Computed values

triclinic Sc4FeGa (P-1, No. 2) was studied in r2SCAN, where its nearest neighbours (Sc–Fe) equals 2.60 Å and its nearest neighbours (Sc–Ga) equals 2.85 Å.
Within r2SCAN+rVV10, In7Te10 (R32) is found to have a nearest neighbours (In–Te) of 2.74 Å and a nearest neighbours (In–In) of 2.78 Å.
Within r2SCAN+rVV10, CaSnSiS4 (P21/m) is found to have a nearest neighbours (Si–S) of 2.08 Å, a nearest neighbours (Sn–S) of 2.73 Å and a nearest neighbours (Ca–S) of 2.76 Å.
orthorhombic ScMgAg (Pnma, No. 62) was studied in r2SCAN, where its nearest neighbours (Mg–Ag) equals 2.74 Å and its nearest neighbours (Sc–Ag) equals 2.90 Å.
hexagonal Y2O2(CN2) (P6_3/mmc, No. 194) was studied in r2SCAN, where its nearest neighbours (C–N) equals 1.23 Å and its nearest neighbours (Y–O) equals 2.22 Å.
trigonal CsIrZnH6 (P312, No. 149) was studied in r2SCAN, where its nearest neighbours (Ir–H) equals 1.66 Å, its nearest neighbours (Zn–H) equals 1.96 Å and its nearest neighbours (Cs–H) equals 2.81 Å.
MnZr3S6 (Cmc21) was studied in r2SCAN, where its nearest neighbours (Mn–S) equals 2.33 Å and its nearest neighbours (Zr–S) equals 2.57 Å.
Within r2SCAN+U, monoclinic Sr2Cu(AsO4)2 (C2/m, No. 12) is found to have a nearest neighbours (As–O) of 1.66 Å, a nearest neighbours (Cu–O) of 1.94 Å and a nearest neighbours (Sr–O) of 2.45 Å.
Within r2SCAN+rVV10, rhombohedral Rb3TlCe3Se8 (R-3m, No. 166) is found to have a nearest neighbours (Ce–Se) of 2.91 Å, a nearest neighbours (Tl–Se) of 2.95 Å and a nearest neighbours (Rb–Se) of 3.43 Å.
Within r2SCAN, trigonal Rb3CmV2O8 (P-3m1, No. 164) is found to have a nearest neighbours (V–O) of 1.65 Å, a nearest neighbours (Cm–O) of 2.33 Å and a nearest neighbours (Rb–O) of 2.72 Å.
Within r2SCAN, cubic Yb2TcH6 (Fm-3m, No. 225) is found to have a nearest neighbours (Tc–H) of 1.76 Å and a nearest neighbours (Yb–H) of 2.51 Å.
Within r2SCAN+U, orthorhombic CaCo2O4 (Pnma, No. 62) is found to have a nearest neighbours (Co–O) of 1.90 Å and a nearest neighbours (Ca–O) of 2.32 Å.
Within r2SCAN, orthorhombic Sm2FeN3 (Immm, No. 71) is found to have a nearest neighbours (Fe–N) of 1.86 Å and a nearest neighbours (Sm–N) of 2.40 Å.
Within r2SCAN+U, triclinic Mg4CoO5 (P-1, No. 2) is found to have a nearest neighbours (Mg–O) of 2.08 Å and a nearest neighbours (Co–O) of 2.13 Å.
cubic Sc2GeSe4 (Fd-3m, No. 227) was studied in r2SCAN+rVV10, where its nearest neighbours (Ge–Se) equals 2.63 Å and its nearest neighbours (Sc–Se) equals 2.71 Å.
Within r2SCAN+rVV10, trigonal LiSnAsF6 (P3, No. 143) is found to have a nearest neighbours (As–F) of 1.77 Å, a nearest neighbours (Li–F) of 1.89 Å and a nearest neighbours (Sn–F) of 2.08 Å.
Within r2SCAN+U, monoclinic PbWF5 (C2/c, No. 15) is found to have a nearest neighbours (W–F) of 2.05 Å and a nearest neighbours (Pb–F) of 2.38 Å.
tetragonal CaLaN (P4/nmm, No. 129) was studied in r2SCAN+rVV10, where its nearest neighbours (Ca–N) equals 2.45 Å and its nearest neighbours (La–N) equals 2.48 Å.
Within r2SCAN+rVV10, trigonal SrAg2Te2 (P-3m1, No. 164) is found to have a nearest neighbours (Ag–Te) of 2.86 Å and a nearest neighbours (Sr–Te) of 3.29 Å.
monoclinic C11H16O8 (P2_1, No. 4) was studied in r2SCAN+rVV10, where its nearest neighbours (H–O) equals 0.97 Å, its nearest neighbours (C–H) equals 1.08 Å and its nearest neighbours (C–O) equals 1.22 Å.
Within r2SCAN, triclinic Li3MnTi2Se6 (P-1, No. 2) is found to have a nearest neighbours (Ti–Se) of 2.54 Å, a nearest neighbours (Mn–Se) of 2.66 Å and a nearest neighbours (Li–Se) of 2.71 Å.
Within r2SCAN+rVV10, orthorhombic Er5CoSb2 (Pnma, No. 62) is found to have a nearest neighbours (Er–Co) of 2.64 Å and a nearest neighbours (Er–Sb) of 3.05 Å.
Within r2SCAN, orthorhombic Sr4NiSn8 (Pmm2, No. 25) is found to have a nearest neighbours (Ni–Sn) of 2.55 Å, a nearest neighbours (Sn–Sn) of 2.96 Å and a nearest neighbours (Sr–Sn) of 3.35 Å.
Within r2SCAN, orthorhombic LaCoN3 (Cmmm, No. 65) is found to have a nearest neighbours (N–N) of 1.22 Å, a nearest neighbours (Co–N) of 1.83 Å and a nearest neighbours (La–N) of 2.55 Å.